B2NP (space group P3m1) by PBEsol → volume of the unit cell 34.75 Å³, number of atoms in the cell 4, volume per atom 8.687 Å³